{"compound": "Li3WO5H", "space_group": "No. 2", "system": "compare: mixture", "method": "PBEsol against the same mixture relaxed again", "energy above the competing phase assemblage at the GGA-PBEsol level [meV per atom]": 26}
{"compound": "PdLa2As", "space_group": "No. 63", "method": "r²SCAN+rVV10", "La 5d electron count per atom (filled states)": 2.0, "La 5d-band center vs. EF (occupied states) [eV]": -2.29, "La 4f electron count per atom (filled states)": 0.2, "La 4f-band center vs. EF (occupied states) [eV]": -2.10, "Pd 4d electron count per atom (filled states)": 9.3, "Pd 4d-band center vs. EF (occupied states) [eV]": -3.22}
{"compound": "Sr2ZnP2", "space_group": "Cmc21", "system": "Sr vacancy, site 4a at 0 0.03 0", "method": "r²SCAN+rVV10 with HSE06 band edges", "(2+/2−) charge transition level above the VBM [eV]": 0.25, "(2+/2−) charge transition level below the CBM [eV]": 1.29}
{"compound": "CeNaRb2F6", "space_group": "No. 87", "method": "r²SCAN+U", "energy above the convex hull [meV per atom]": 33, "crystal density [g/cm^3]": 4.06}